Computed values

NaAuO2 in C2/m by PBE → magnetic moment 0.00 μB per formula unit